Simulation summary

HSE06 hybrid DFT predicts that the point defect Ni(Mg) in chalcopyrite magnesium silicon arsenide has a transition level above valence band (0/-1) of 1.11 eV and a transition level below conduction band (0/-1) of 0.70 eV.

r2SCAN meta-GGA predicts that the (110) surface of CsZn2HP2O8 (Cmce) (ending in O (out of PO) over O, P (out of PO) and O) has a surface energy of 0.5 J/m².

r2SCANh predicts that orthorhombic V5GaC2 (Immm, no. 71) has a density of 6.46 g/cm³ and an energy above competing phases of 57 meV/atom.

r2SCAN meta-GGA gives tetragonal Hf2RhAu3 (P4mm, no. 99) (uniaxially strained by +1% along [110], zero transverse strain) a lowest optical phonon at the zone centre (negative if imaginary) of 64.67 cm⁻¹.

r2SCAN + SOC gives BaAuAs (P63/mmc) (remark: The undoped crystal's own electrons and holes change the coefficient by 10 μV/K or more up to 10²⁰ per cm³ at 300 K, up to 10²⁰ at 600 K and up to 10²⁰ at 900 K, and the second set's often at heavier doping and lower temperature too. Those values, of which some even have their sign reversed, hang on the overlap, and on giving electrons and holes the same relaxation time. r2SCAN can close a real gap) a undoped conductivity over relaxation time (300 K) of 18 ×10¹⁸ per Ω m s, a undoped conductivity over relaxation time (600 K) of 21 ×10¹⁸ per Ω m s and a undoped conductivity over relaxation time (900 K) of 25 ×10¹⁸ per Ω m s.

r2SCAN+U gives elpasolite Rb2NaCrF6 a vibrational free energy (50 K) of 44 meV/atom, a vibrational free energy (100 K) of 41 meV/atom, a vibrational free energy (200 K) of 26 meV/atom, a vibrational free energy (298 K) of 1 meV/atom, a vibrational free energy (600 K) of -115 meV/atom and a vibrational free energy (1000 K) of -327 meV/atom.

r2SCAN meta-GGA predicts that cubic MgTiNiIr (F-43m, no. 216) has a permittivity at 633 nm (ε1) of 2.8 and a permittivity at 633 nm (ε2) of 18.

r2SCAN meta-GGA gives rhombohedral ZnWN2 (R3m, no. 160) an energy of formation of -0.4 eV per atom.

r2SCAN+U gives MnScIrO6 (P-31c) a field gradient's asymmetry (Mn) of 0.00, a field gradient Vzz (Sc) of 0.81 ×10²¹ V/m² and a field gradient's asymmetry (Sc) of 0.00.

r2SCAN+rVV10 predicts that a tetragonal ZrO2(100)/tetragonal CuBS2(101) junction, fit 2 has a work of separation of 0.993 J/m², a shortest distance across of 1.86 Å and an interface dipole of -1.22 eV.

r2SCAN meta-GGA gives monoclinic La6N3SeS2 (C2/m, no. 12) a reflectance (450 nm) of 21 %, a reflectance (550 nm) of 10 %, a reflectance (633 nm) of 6 % and a reflectance (650 nm) of 9 %.

DFT (PBEsol) gives orthorhombic Cu3TeF8 (C222, no. 21) (using the Ag3TeF8 cell parameters) a mean distance to the nearest neighbour of 2.072 Å and a mean distance from the Cu site to its 6 nearest neighbours of 2.317 Å.

r2SCAN+rVV10 gives Rb2SrZn2S4 (C2/m) an electron mass (along b) of 0.26 m_e, an electron mass (at 19° from a) of 0.33 m_e and an electron mass (at 19° from the normal to the ab plane) of 0.36 m_e.

HSE06 + SOC predicts that mobile electrons in tetragonal Ba4Zr3O10 (I4/mmm, no. 139) has a Seebeck coefficient at 900 K (doping 1e+18 per cm³) of -610 μV/K, a Seebeck coefficient at 900 K (doping 1e+19 per cm³) of -413 μV/K, a Seebeck coefficient at 900 K (doping 1e+20 per cm³) of -223 μV/K and a Seebeck coefficient at 900 K (doping 1e+21 per cm³) of -106 μV/K.

r2SCAN + SOC gives holes in Sn3S4 (C2/m) (remark: The undoped crystal's own electrons and holes change the coefficient by 10 μV/K or more up to 10¹⁸ per cm³ at 600 K and up to 10¹⁹ at 900 K, and the second set's often at heavier doping and lower temperature too. Those values, of which some even have their sign reversed, hang on the gap, and on giving electrons and holes the same relaxation time. r2SCAN usually makes a gap too narrow. HSE06 gives these bands a gap of 0.73 eV) a highest power factor over relaxation time (300 K) of 8.3 ×10¹⁰ W/(m K² s), a highest power factor over relaxation time (600 K) of 23 ×10¹⁰ W/(m K² s) and a highest power factor over relaxation time (900 K) of 40 ×10¹⁰ W/(m K² s).

DFT (PBEsol) predicts that tetragonal SrCa3S4 (P4/mmm, no. 123) (-0.75% uniaxial strain parallel to [110]) has a static permittivity of 12.

r2SCAN meta-GGA predicts that orthorhombic ZrCrFe (Amm2, no. 38) has a plasma frequency of 1.80 eV, a rms Fermi velocity of 1.52 ×10⁵ m/s, a resistivity times mean free path of 25.3 ×10⁻¹⁶ Ω m², a lowest plasma frequency of 1.48 eV, a highest plasma frequency of 2.07 eV and a resistivity times mean free path along best axis of 20.0 ×10⁻¹⁶ Ω m².

r2SCAN meta-GGA gives orthorhombic Y6GaAl5 (Cmmm, no. 65) a states at the Fermi level per eV per atom of its element (Y 4d) of 0.42, a states at the Fermi level per eV per atom of its element (Ga 4s) of 0.056, a states at the Fermi level per eV per atom of its element (Ga 4p) of 0.14 and a states at the Fermi level per eV per atom of its element (Al 3p) of 0.15.

r2SCAN meta-GGA predicts that monoclinic Ca2Cu2Zn3 (C2/m, no. 12) has a calculated band gap of 0.0 eV.

r2SCAN shifted to the HSE06 gap + SOC predicts that rhombohedral Zn3In2Te6 (R3, no. 146) has a refractive index at 589 nm (across c) of 3.34 and a refractive index at 589 nm (along c) of 3.27.

r2SCAN meta-GGA gives monoclinic NaVTeO5 (P21/c, no. 14) a shear modulus of 24.6 GPa, a Young's modulus of 60.9 GPa, a Poisson ratio of 0.24, a density of 4.22 g/cm³, a hydrostatic bulk modulus of 34.8 GPa and a universal anisotropy index of 1.0.

HSE06 hybrid DFT gives monoclinic Tl(NH3)2Cl (C2/c, no. 15) a calculated band gap of 4.4 eV.

r2SCAN+rVV10 shifted to the HSE06 gap predicts that monoclinic AgAsS2 (P21/c, no. 14) has a calculated onset above band gap of 0.36 eV, an onset of direct absorption at 10 per μm of 2.91 eV, a direct absorption at 589 nm of 1.6 per μm and an efficiency of an ideal solar cell 0.5 μm thick by direct absorption of 20.2 %.

r2SCAN meta-GGA gives trigonal VHf3TaS10 (P3m1, no. 156) a density of states within about 0.4 eV of the Fermi level of 0.281 states/eV per atom, a spin polarisation near the Fermi level of 49.08 % and a largest spin moment on one atom of 1.287 μB.